{"compound": "Ca₄SbTe₃", "space_group": "Pm3̄m, cubic", "method": "r2SCAN+rVV10", "mean Bader basin volume (Ca) [Å³]": 14.8, "mean Bader basin volume (Sb) [Å³]": 50.2, "mean Bader basin volume (Te) [Å³]": 48.7}
{"compound": "PtRb₂BrCl₂I", "space_group": "Amm2, orthorhombic", "method": "HSE06", "calculated smallest direct gap [eV]": 2.758}
{"compound": "Zr2W2C3", "space_group": "C2/m", "method": "r2SCAN", "resistivity times mean free path along worst axis [×10⁻¹⁶ Ω m²]": 16.8}
{"compound": "SrNaAsO₄", "space_group": "P6₁, hexagonal", "method": "diffusion Monte Carlo on cohesion (with LDA's fixed nodes, against r2SCAN)", "correction by diffusion Monte Carlo to the cohesive energy [eV per atom]": -0.02}
{"compound": "TaZr₂HfN₄", "space_group": "P2/m, monoclinic", "method": "r2SCAN", "states at the Fermi level [per eV per atom]": 0.34}
{"compound": "VK₂OF₅", "space_group": "Cm, monoclinic", "method": "r2SCAN", "formation energy [eV/atom]": -3.00}
{"compound": "MoCs₂OBr₅", "space_group": "I4mm, tetragonal", "method": "mBEEF", "largest spin moment on one atom [μB]": 0.919}
{"compound": "SnMgAg₂Se₄", "space_group": "I4̄2m, tetragonal", "method": "an optimally tuned hybrid (PBE-based, with a spin-orbit correction)", "calculated excess of the least direct gap over the band gap, by the optimally tuned hybrid [eV]": 0.00}
{"compound": "SnCrNaS₄", "space_group": "Pm, monoclinic", "system": "Mössbauer hyperfine parameters of 119Sn", "method": "r2SCAN", "isomer shift against CaSnO3 or SnO2 (Sn) [mm/s]": 1.15, "quadrupole splitting (Sn) [mm/s]": -0.08, "field gradient Vzz (Sn) [×10²¹ V/m²]": 0.93, "field gradient's asymmetry (Sn)": 0.22}
{"compound": "Pu₂ICl₃", "space_group": "C2/m, monoclinic", "method": "r2SCAN+U", "magnetic moment [μB/atom]": 2.00}
{"compound": "V3CrIr4", "space_group": "Cmmm", "method": "r2SCAN", "mean field temperature [K]": 823, "Curie Weiss temperature [K]": -561, "magnon bandwidth [meV]": 434}
{"compound": "Ge", "experiment": "bulk modulus = 77 GPa (298 K)", "method": "r2SCAN", "highest mode slope [cm-1/GPa]": 4.2, "highest mode Gruneisen parameter": 1.02, "least Gruneisen parameter of modes from 50 cm-1": 1.02, "bulk modulus [GPa]": 72}
{"compound": "CdSe", "space_group": "P6₃mc, hexagonal", "system": "V_Cd, Wyck. 2b, frac. coords. 1/3 2/3 0.25", "method": "r2SCAN+rVV10 with HSE06 band edges", "remark": "further charges may be stable", "unpaired electrons (charge +2)": 0.00, "unpaired electrons (charge -1)": 1, "unpaired electrons (charge -2)": 0.00}
{"compound": "Ta11O2", "space_group": "P1", "method": "r2SCAN", "plasma frequency [eV]": 2.26, "rms Fermi velocity [×10⁵ m/s]": 2.29, "resistivity times mean free path [×10⁻¹⁶ Ω m²]": 24.2, "lowest plasma frequency [eV]": 1.61, "highest plasma frequency [eV]": 2.63, "resistivity times mean free path along best axis [×10⁻¹⁶ Ω m²]": 19.2}
{"compound": "Mg5Tl2", "space_group": "Ibam", "method": "Eliashberg theory (on r2SCAN's linear response, with PBEsol's spin-orbit correction)", "Sommerfeld coefficient γ in r2SCAN, with any correction for spin-orbit coupling [mJ/(mol K²)]": 7.90, "superconducting temperature by anisotropic Eliashberg theory in r2SCAN, with any correction for spin-orbit coupling [K]": 0.4, "electron-phonon coupling λ": 0.46, "superconducting temperature by isotropic Eliashberg theory [K]": 0.4, "London penetration depth without defects in r2SCAN, with any correction for spin-orbit coupling [nm]": 50, "coherence length without defects in r2SCAN, with any correction for spin-orbit coupling [nm]": 1876}
{"compound": "CdZn4S2Te3", "space_group": "R3m", "system": "+0.8% biaxial strain in the (10-10) plane", "method": "PBEsol", "lowest optical phonon at the zone centre (negative if imaginary) [cm⁻¹]": 27.98}